formula  space group  method  remark  result
Al<sub>2</sub>Cu<sub>3</sub>  R-3m, rhombohedral  PET-OMat-S (machine-learned potential)  -  conventional cell volume (hexagonal axes) 201.3 Å³; number of atoms in the cell 15
GdAu2In  Fm-3m  r²SCAN  -  unit cell volume 342.4 Å³; number of formula units Z 4
Zn2InBi2  I4/mmm  r²SCAN-L  -  unit cell volume 272.1 Å³; number of formula units Z 2
Zn3Cu  P63/mmc  SOGGA  -  conventional cell volume 103.2 Å³; number of atoms in the cell 8; volume per atom 12.89 Å³
cerium iron boride (CeFe3B2)  P6/mmm, #191  PET-OMat-S (machine-learned potential)  -  unit-cell volume (Z = 1) 66.23 Å³
MoIrGeSi  P4mm, tetragonal  r²SCAN  -  cell volume V 55.92 Å³; number of formula units Z 1
Ca<sub>7</sub>Mg(O<sub>2</sub>)<sub>8</sub>  P1, triclinic  PBEsol  -  unit-cell volume (Z = 1) 286.3 Å³
sulfur hexachloride  R3m, rhombohedral  rev-vdW-DF2  -  volume of the conventional unit cell (hexagonal axes, 21 atoms) 713.4 Å³; volume per atom 33.97 Å³
Nb<sub>3</sub>Au<sub>2</sub>  I4/mmm, tetragonal  PBEsol  -  unit cell volume 172.5 Å³; number of formula units Z 2
CoI2O6  P21  r²SCAN  -  volume of the unit cell (18 atoms) 264.9 Å³; volume per atom 14.72 Å³
InGa<sub>2</sub>AlO<sub>6</sub>  Cm, monoclinic  SevenNet-l3i5 (machine-learned potential)  -  volume of the conventional unit cell (20 atoms) 232.0 Å³
RbVB<sub>2</sub>O<sub>6</sub>  Pna2<sub>1</sub>, orthorhombic  r²SCAN  -  cell volume V (Z = 4) 529.2 Å³; volume per atom 13.23 Å³
β-tin silicon  -  PET-OMat-S (machine-learned potential)  -  unit cell volume 61.23 Å³; number of atoms in the cell 4
double perovskite Eu<sub>2</sub>HoTaO<sub>6</sub>  -  r²SCAN  -  unit cell volume (Z = 2) 276.4 Å³
La<sub>4</sub>Ga<sub>2</sub>O  I4/mmm, tetragonal  SevenNet-0 (machine-learned potential)  -  unit cell volume 390.0 Å³; number of formula units Z 2
KTlCdSnS<sub>4</sub>  I222, orthorhombic  PET-OMat-S (machine-learned potential)  -  unit cell volume 433.0 Å³; number of formula units Z 2; volume per atom 27.07 Å³
CsLaP<sub>4</sub>O<sub>12</sub>  P2<sub>1</sub>, monoclinic  revPBE  -  cell volume 630.7 Å³; number of atoms in the cell 36
Ba2NbMoO6  I41/amd  r²SCAN  -  cell volume V (80 atoms) 1095 Å³
VMoRh<sub>10</sub>  Imm2, orthorhombic  SevenNet-0 (machine-learned potential)  -  cell volume V 341.7 Å³; number of formula units Z 2
Cs<sub>2</sub>K<sub>2</sub>TiTe<sub>4</sub>  C222, orthorhombic  r²SCAN  -  conventional cell volume (18 atoms) 1014 Å³
cesium hexaiodostannate  Fm-3m, cubic  PBEsol  -  unit cell volume 1544 Å³; number of formula units Z 4
KBaScWO6  F-43m  r²SCAN  -  volume of the unit cell 531.6 Å³; number of atoms in the cell 40
GeBi<sub>2</sub>Se<sub>2</sub>Te<sub>2</sub>  R3m, rhombohedral  LDA  -  unit cell volume (hexagonal axes, 21 atoms) 593.6 Å³
Au<sub>2</sub>Ge  I4<sub>1</sub>/amd, tetragonal  PBEsol  -  cell volume 228.9 Å³; number of formula units Z 4
CdZr  P4/nmm, tetragonal  r²SCAN  -  volume of the unit cell 87.34 Å³; number of formula units Z 2
Zr<sub>2</sub>GeSiO<sub>8</sub>  C2/m, monoclinic  r²SCAN  -  unit cell volume 256.7 Å³; number of atoms in the cell 24; volume per atom 10.69 Å³
MgZn<sub>5</sub>S<sub>6</sub>  R3, rhombohedral  PBEsol  -  cell volume (hexagonal axes) 712.7 Å³; number of atoms in the cell 36
PbSiGe  Cm  SevenNet-0 (machine-learned potential)  doubtful: it relaxed to a cell whose proportions differ from the given one's by over 8%  unit cell volume (12 atoms) 347.3 Å³
Co<sub>2</sub>NiPtAl<sub>4</sub>  Pmm2, orthorhombic  MACE-MPA-0 (machine-learned potential)  -  unit-cell volume (8 atoms) 100.2 Å³
RbMgTlF<sub>4</sub>  I4mm, tetragonal  r²SCAN  -  volume of the conventional unit cell 228.3 Å³; number of formula units Z 2
HfTiV<sub>2</sub>O<sub>8</sub>  Pm, monoclinic  PET-OMat-S (machine-learned potential)  -  unit-cell volume 212.7 Å³; number of atoms in the cell 12
tantalum tetratelluride  P4/mcc, tetragonal  PET-OMat-S (machine-learned potential)  -  cell volume V 299.9 Å³; number of atoms in the cell 10